First-principles data

compound & symmetry & theory & result \\
\hline
GaNb$_{6}$Sn & #200 & SevenNet-0 (machine-learned potential) & unit-cell volume (Z = 1) 146.1 Å³ \\
GeHInSr & #156 & MACE-MPA-0 (machine-learned potential) & unit-cell volume 86.58 Å³; number of atoms in the cell 4 \\
NiSn2O5 & P21/m & r2SCAN+U+rVV10 & unit-cell volume (Z = 2) 190.7 Å³ \\
C$_{7}$Si$_{5}$ & #8 & DFT-PBEsol & unit-cell volume (24 atoms) 250.5 Å³; volume per atom 10.44 Å³ \\